Calculated properties

With r2SCAN meta-GGA, we obtain for Ba₄SrInAl₅ (No. 187) a 3p-projected electron count per Al site in the occupied bands of 2.6 and a mean energy of the filled aluminum 3p states measured from the Fermi level of -2.22 eV.
Calculations on NaBaNdGe₃O₉ (No. 19) with r2SCAN meta-GGA yield a 5p-projected electron count per Ba site in the occupied bands of 5.9, a barium 5p band centre (filled states only, valence band top at zero) of -9.69 eV, a 5d-projected electron count per Nd site in the occupied bands of 1.1, a neodymium 5d band centre (filled states only, valence band top at zero) of -2.09 eV, a 4s-projected electron count per Ge site in the occupied bands of 0.6 and a germanium 4s band centre (filled states only, valence band top at zero) of -6.60 eV.
Calculations on Zr₃Ni₅ (No. 123) with r2SCAN meta-GGA yield a 4d-projected electron count per Zr site in the occupied bands of 3.2, a mean energy of the filled zirconium 4d states measured from the Fermi level of -2.45 eV, a 3d-projected electron count per Ni site in the occupied bands of 8.8 and a mean energy of the filled nickel 3d states measured from the Fermi level of -1.87 eV.
With r²SCAN+rVV10, we obtain for C₇H₁₅NaO₇Te (No. 4) a 5s-projected electron count per Te site in the occupied bands of 1.4, a tellurium 5s band centre (filled states only, valence band top at zero) of -8.45 eV, a 5p-projected electron count per Te site in the occupied bands of 2.3 and a tellurium 5p band centre (filled states only, valence band top at zero) of -3.49 eV.
With r²SCAN+U, we obtain for Li₄CrOsO₆ (No. 5) a 3d-projected electron count per Cr site in the occupied bands of 4.1, a chromium 3d band centre (filled states only, valence band top at zero) of -2.48 eV, a 5d-projected electron count per Os site in the occupied bands of 5.3, an osmium 5d band centre (filled states only, valence band top at zero) of -4.36 eV, a 2p-projected electron count per O site in the occupied bands of 5.1 and an oxygen 2p band centre (filled states only, valence band top at zero) of -3.70 eV.
Calculations on Co2TiGa (P4/mmm) with r2SCAN meta-GGA yield a 3d-projected electron count per Co site in the occupied bands of 7.9, a mean energy of the filled cobalt 3d states measured from the Fermi level of -2.20 eV, a 3d-projected electron count per Ti site in the occupied bands of 2.9, a mean energy of the filled titanium 3d states measured from the Fermi level of -2.60 eV, a 4s-projected electron count per Ga site in the occupied bands of 1.2 and a mean energy of the filled gallium 4s states measured from the Fermi level of -7.65 eV.
Calculations on CuGaRhO₄ (No. 74) with r²SCAN+U yield a 4d-projected electron count per Rh site in the occupied bands of 7.3, a rhodium 4d band centre (filled states only, valence band top at zero) of -2.26 eV, a 2p-projected electron count per O site in the occupied bands of 5.0 and an oxygen 2p band centre (filled states only, valence band top at zero) of -4.18 eV.
With r2SCAN meta-GGA, we obtain for Hf₆FeP₂ (No. 189) a 5d-projected electron count per Hf site in the occupied bands of 3.1, a mean energy of the filled hafnium 5d states measured from the Fermi level of -2.15 eV, a 3d-projected electron count per Fe site in the occupied bands of 6.9, a mean energy of the filled iron 3d states measured from the Fermi level of -2.18 eV, a 3p-projected electron count per P site in the occupied bands of 3.7 and a mean energy of the filled phosphorus 3p states measured from the Fermi level of -4.19 eV.
With r²SCAN+rVV10, we obtain for Zn2PdCl6 (C2/c) a 3d-projected electron count per Zn site in the occupied bands of 10, a zinc 3d band centre (filled states only, valence band top at zero) of -5.78 eV, a 4d-projected electron count per Pd site in the occupied bands of 8.8, a palladium 4d band centre (filled states only, valence band top at zero) of -1.45 eV, a 3p-projected electron count per Cl site in the occupied bands of 5.5 and a chlorine 3p band centre (filled states only, valence band top at zero) of -2.55 eV.
Calculations on PdAg₂S (No. 63) with r2SCAN meta-GGA yield a 4d-projected electron count per Pd site in the occupied bands of 9.3, a mean energy of the filled palladium 4d states measured from the Fermi level of -2.97 eV, a 4d-projected electron count per Ag site in the occupied bands of 9.9, a mean energy of the filled silver 4d states measured from the Fermi level of -4.58 eV, a 3p-projected electron count per S site in the occupied bands of 4.7 and a mean energy of the filled sulfur 3p states measured from the Fermi level of -4.75 eV.
With r²SCAN+rVV10, we obtain for RaSr₂Sb₂ (No. 164) a 5s-projected electron count per Sb site in the occupied bands of 1.8, an antimony 5s band centre (filled states only, valence band top at zero) of -7.50 eV, a 5p-projected electron count per Sb site in the occupied bands of 5.0 and an antimony 5p band centre (filled states only, valence band top at zero) of -0.63 eV.
With r²SCAN+rVV10, we obtain for C₁₆H₁₄OS (No. 7) a 3p-projected electron count per S site in the occupied bands of 3.8 and a sulfur 3p band centre (filled states only, valence band top at zero) of -3.39 eV.
Calculations on La₂Pd₃GaSn₄ (No. 115) with r2SCAN meta-GGA yield a 5d-projected electron count per La site in the occupied bands of 2.1, a mean energy of the filled lanthanum 5d states measured from the Fermi level of -2.28 eV, a 4f-projected electron count per La site in the occupied bands of 0.2, a mean energy of the filled lanthanum 4f states measured from the Fermi level of -1.58 eV, a 4d-projected electron count per Pd site in the occupied bands of 9.3 and a mean energy of the filled palladium 4d states measured from the Fermi level of -3.44 eV.
With r²SCAN+rVV10, we obtain for TlAgBaI₄ (No. 11) a 6s-projected electron count per Tl site in the occupied bands of 2.0, a thallium 6s band centre (filled states only, valence band top at zero) of -4.35 eV, a 6p-projected electron count per Tl site in the occupied bands of 0.9, a 4d-projected electron count per Ag site in the occupied bands of 9.9, a silver 4d band centre (filled states only, valence band top at zero) of -2.94 eV and a 5p-projected electron count per Ba site in the occupied bands of 6.0.
Calculations on C18H14N2O4 (P-1) with r²SCAN+rVV10 yield a 2p-projected electron count per N site in the occupied bands of 3.6 and a nitrogen 2p band centre (filled states only, valence band top at zero) of -3.81 eV.
With r²SCAN+rVV10, we obtain for Rb₄Pu₃ZrS₈ (No. 166) a 3p-projected electron count per S site in the occupied bands of 4.8 and a mean energy of the filled sulfur 3p states measured from the Fermi level of -3.83 eV.